DFT results

formula, symmetry, system, functional, remark, result
UAg2NaCl8, P-1, -, r2SCAN+U, -, me* at 2° from [011] 6.1 m_e; conduction-band effective mass 3° off the bc-plane normal 22 m_e; me* at 15° from [01−1] 40 m_e
V2ZrCaO8, I-4m2, H_{i}, r2SCAN with HSE06 band edges, further charges may be stable, emission linewidth at 300 K for hole capture by the 0 charge state 0.68 eV
Ba2SrOs3O12, R-3m, -, r2SCAN meta-GGA, -, energy above the hull (EAH) 31 meV atom⁻¹; atomization energy per atom 5.45 eV per atom; calculated density 7.43 g/cm³; formation enthalpy with spin-orbit coupling -1.892 eV per atom
Zr3RhGa3Ge2, P-62m, -, r2SCAN meta-GGA, -, "lightness in the CIE L*a*b* color space 76; CIE 1976 a* coordinate 4; CIE 1976 b* coordinate -1; CIE 1976 a,b chroma 4"
Ga2GeO5, Cmcm, -, HSE06 hybrid DFT, -, calculated bandgap 4.5 eV
Na2KP3O9, P-1, "C_{O}, 2i Wyckoff site with reduced coordinates (0.15, 0.87, 0.35)", HSE06 hybrid DFT, -, (+/2+) level relative to the valence band maximum 1.07 eV; (+/2+) level's depth below the conduction band minimum 6.09 eV; (2-/-) level relative to the valence band maximum 5.30 eV; (2-/-) level's depth below the conduction band minimum 1.86 eV
PtSrGe3, I4mm, -, r2SCAN meta-GGA, -, critical temperature Tc (Coulomb pseudopotential μ* = 0.10) 0.99 K; critical temperature Tc (Coulomb pseudopotential μ* = 0.16) 0.19 K
Sb2SiSe5, C2/m, -, HSE06+D3, -, magnetic moment per atom 0.0 μB/atom